Ir$_5$Sb$_5$Ta$_4$ [I-4, No. 82] | r2SCAN (remark: signs depend on the cell's orientation) | ionic part of the EO coefficient r$_{41}$: 0.40 pm/V | ionic part of the EO coefficient r$_{63}$: 0.37 pm/V | ionic part of the EO coefficient r$_{51}$: -0.26 pm/V | ionic part of the EO coefficient r$_{13}$: -0.20 pm/V
BBr$_2$KO$_3$Zn$_2$ [R32, No. 155] | r2SCAN (remark: signs depend on the cell's orientation) | ionic part of the EO coefficient r$_{11}$: 0.08 pm/V | ionic part of the EO coefficient r$_{41}$: -0.06 pm/V